DFT-r2SCAN gives Be4TeO7 (space group P63mc) a magnetic moment per formula unit of 0.00 μB. DFT-r2SCAN gives Y2ScZr (space group Amm2, No. 38) a net magnetic moment per formula unit of 0.00 μB. AM05 gives Cr4WC4N (space group R-3m) (remark: another spin order may be lower) a total magnetic moment of 6.43 μB per formula unit. DFT-r2SCAN gives NaPF6 (space group R-3) a net magnetic moment of 0.00 μB per formula unit. DFT-r2SCAN predicts that KCrSnO4 (space group Cc, No. 9) has a net moment per formula unit of 0.00 μB. DFT-r2SCAN gives NaHf5Ta3Sb4S24 (space group P312, No. 149) a magnetic moment of 0.00 μB/formula unit. r2SCAN+U gives CdMn3Ti2O8 (space group P2221, No. 17) a total magnetic moment of 0.00 μB/formula unit. DFT-r2SCAN gives HgZn2S3 (space group Fdd2, No. 43) a net moment of 0.00 μB/formula unit. r2SCAN+rVV10 predicts that NaTe3 (space group P4/nmm, No. 129) has a net moment per formula unit of 0.00 μB. DFT-r2SCAN predicts that In2HfO5 (space group Pnma, No. 62) has a net moment of 0.00 μB/formula unit. DFT-r2SCAN gives CrCu3Te3Se (space group R3m, No. 160) (remark: another spin order may be lower) a magnetic moment of 1.06 μB per formula unit. DFT-PBEsol predicts that ScTi2W (space group Fm-3m, No. 225) has a net magnetic moment of 0.00 μB/formula unit. DFT-PBE gives MnRe3Ni8In4 (space group Pm-3m) (remark: another spin order may be lower) a total spin moment of 7.07 μB per formula unit. DFT-PBE gives CaPd2CuH (space group P4/mmm, No. 123) a total spin moment per formula unit of 0.00 μB. DFT-r2SCAN gives Th3RuTe2 (space group C2/m, No. 12) a magnetic moment per formula unit of 0.00 μB. r2SCAN+rVV10 predicts that Ti2VSiP5 (space group P3m1) has a total spin moment per formula unit of 0.00 μB. DFT-r2SCAN gives NiRuGa2 (space group Fm-3m, No. 225) a net moment of 0.00 μB/formula unit. DFT-HSE06 gives CsRuF3 (space group P4/mmm) a net magnetic moment per formula unit of 0.00 μB. r2SCAN+rVV10 gives LaPuNI2Br (space group C2/m, No. 12) a net moment per formula unit of 0.00 μB. rev-vdW-DF2 predicts that BiSbTe3 (space group R3m) has a net magnetic moment of 0.00 μB per formula unit. DFT-r2SCAN predicts that Cr4Cu3O8 (space group P-1, No. 2) (remark: another spin order may be lower) has a net magnetic moment per formula unit of 5.01 μB. DFT-PBE gives TaB2Se4 (space group P3m1, No. 156) a total spin moment of 0.00 μB per formula unit. r2SCAN+rVV10 gives LaZnAsO (space group R-3m, No. 166) a total spin moment of 0.00 μB/formula unit. r2SCAN+U predicts that Ti3O4F4 (space group C222, No. 21) has a net moment of 0.00 μB per formula unit.